Formula & Space group & Case & Method & Result \\
\hline
As$_2$O$_6$S & P2$_1$2$_1$2 & holes & r2SCAN + spin-orbit coupling & Seebeck coefficient at room temperature and a carrier concentration of 1e+18 cm⁻³ 575 uV/K; Seebeck coefficient at room temperature and a carrier concentration of 1e+19 cm⁻³ 378 uV/K; Seebeck coefficient at room temperature and a carrier concentration of 1e+20 cm⁻³ 188 uV/K; Seebeck coefficient at room temperature and a carrier concentration of 1e+21 cm⁻³ 63 uV/K \\
AuP$_{10}$ (011) & P$\bar{1}$ & terminated by P over 3 P & r2SCAN+rVV10 & work of cleavage 20.0 meV/Å^2; isotropic surface stress f (tensile positive) 0.1 N/m \\
O$_4$SbY & P2$_1$/c & - & DFT (PBEsol) & lowest zone-centre optic mode frequency (negative when imaginary) 62.58 cm^-1; average high-frequency dielectric constant 4.373; static refractive index n(0) averaged over directions 2.091 \\
Se$_4$Te$_3$Y$_4$ & C2/m & - & r2SCAN+rVV10 shifted to the HSE06 gap & static refractive index n(0) 2.76; electronic dielectric constant 7.60; index of refraction at 589 nm 3.14; zero-frequency electronic birefringence Δn(0) 0.183; birefringence at 589 nm 0.437; optical absorption edge at 1 μm⁻¹ (direct transitions only) 2.24 eV \\
GaGe$_2$Mn$_2$N$_5$ & C222 & - & r2SCAN meta-GGA & total magnetic moment per atom 0.00 Bohr magnetons per atom \\
AgBaPd & C2/m & - & r2SCAN meta-GGA & cell volume per atom 26.9 Å3/atom \\
AuSbZr & Pnma & - & r2SCAN meta-GGA & density of states within about 0.4 eV of the Fermi energy 0.410 states/eV per atom; Voigt–Reuss–Hill shear modulus 32.87 GPa; polycrystalline Young's modulus (Hill) 89.37 GPa; ν$_H$ 0.359; longitudinal wave velocity of the polycrystalline aggregate 3.771 km s⁻¹; polycrystalline shear wave velocity 1.766 km s⁻¹ \\
Zr4CrZn3 & P4/mmm & (110) surface, 4.6 Å film & DFT-LDA & total magnetic moment per atom 0.04 Bohr magnetons per atom \\